Simulation summary

| Crystal | Space group | System | Functional | Remark | Result |
|---|---|---|---|---|---|
| V₂GaC | P6₃/mmc | 300 K | r2SCAN meta-GGA | metallic, and in good metals electrons carry most of the heat; the lattice part leaves out scattering by electrons, so may be too high | electronic thermal conductivity from the Wiedemann–Franz law at 300 K 34 W m-1 K-1; phonon thermal conductivity 22 W m-1 K-1; isotopically pure κph 23 W m-1 K-1; κph with boundary scattering for 100 nm grains 14 W m-1 K-1; lattice contribution to the thermal diffusivity 8.0 mm²/s; isochoric heat capacity Cv 2.75 MJ/(m³ K); mode-heat-capacity-weighted average anharmonic linewidth as a percentage of frequency 0.50 |
| NbRh₄Al₅ | P4/mmm | - | r2SCAN meta-GGA | metallic, and in good metals electrons carry most of the heat | electronic thermal conductivity from the Wiedemann–Franz law at 300 K 62 W m-1 K-1; Pugh ratio (K/G) 1.83; longitudinal speed of sound 6.67 km s⁻¹; transverse acoustic velocity 3.75 km s⁻¹; average sound velocity 4.17 km s⁻¹; Debye temperature 517 K; lower limit of lattice thermal conductivity 1.4 W m-1 K-1 |
| AuCd-type MoPt | - | 300 K | r2SCAN meta-GGA | metallic, and in good metals electrons carry most of the heat; the lattice part leaves out scattering by electrons, so may be too high | electronic thermal conductivity from the Wiedemann–Franz law at 300 K 41 W m-1 K-1; phonon thermal conductivity along the a axis 11 W m-1 K-1; lattice contribution to the b-axis thermal conductivity 28 W m-1 K-1; phonon thermal conductivity parallel to c 8.5 W m-1 K-1 |
| Sc₄PdPt₂Zn | R-3m | - | r2SCAN meta-GGA | metallic, and in good metals electrons carry most of the heat | electronic thermal conductivity from the Wiedemann–Franz law at 300 K 27 W m-1 K-1; Pugh ratio (K/G) 3.47; longitudinal speed of sound 4.50 km s⁻¹; transverse acoustic velocity 2.05 km s⁻¹; average sound velocity 2.31 km s⁻¹; Debye temperature 263 K; lower limit of lattice thermal conductivity 0.70 W m-1 K-1 |